DFT results

Ni2InSb [P21, monoclinic] | GGA-PBE | cell volume 134.7 Å³ | number of formula units Z 2